First-principles data

compound  symmetry  case  functional  remark  result
InGaZnO4  R3m  -3% biaxial strain in the (11-20) plane  BLYP  doubtful  hole conductivity effective mass (directional harmonic mean) 1.053 mₑ
PbBiAsO₅  P1̄  -  r2SCAN meta-GGA  -  hole conductivity effective mass (directional harmonic mean) 2.349 mₑ; VRH shear modulus G 23.01 GPa; E_VRH 56.37 GPa; Poisson's ratio from the Hill-averaged bulk and shear moduli 0.225; polycrystalline P-wave velocity 2.971 km s⁻¹
strontium orthovanadate  C2  (001) plane strained biaxially by +1.6%  DFT-LDA  doubtful: the differences between the cells may be largely numerical noise or rounding  hole conductivity effective mass (directional harmonic mean) 2.551 mₑ
α-lithium oxide  -  -  DFT-LDA  -  hole conductivity effective mass (directional harmonic mean) 1.338 mₑ
PbZrSi₂O₇  C2  -  HSE06 hybrid DFT  doubtful  hole conductivity effective mass (directional harmonic mean) 1.733 mₑ
SrAuO₂  C2/m  -1.5% [010] uniaxial strain, lateral dimensions fixed  WC  doubtful  hole conductivity effective mass (directional harmonic mean) 1.358 mₑ
Na₂LuScTe₄  P2/m  -  mBEEF  -  hole conductivity effective mass (directional harmonic mean) 0.341 mₑ
CaOCl  C2/m  sheet, 1 layer  vdW-DF-C09  -  hole conductivity effective mass (directional harmonic mean) 1.701 mₑ